{"formula": "Pt3Si", "sg": "P4/mbm, no. 127", "experimental value": "Pt3Si (phase not stated): density = 17.549 g/cm³ (X-ray)", "xc": "r2SCAN meta-GGA", "shear modulus [GPa]": 75.9, "Young's modulus [GPa]": 206, "Poisson ratio": 0.36, "density [g/cm³]": 17.3, "hydrostatic bulk modulus [GPa]": 236, "universal anisotropy index": 0.36}